First-principles data

Crystal	Functional	Remark	Kubo–Greenwood electrical resistivity at 300 K [μΩ-cm]
Ti-B-Ta amorphous alloy (31 at.% B and 20 at.% Ta, balance Ti)	DFT-r2SCAN	a learned potential made the glass	202